Computed values

Within r2SCAN, Sr3WP4 (space group Pnma) is found to have a magnetic moment of 0.00 μB per formula unit.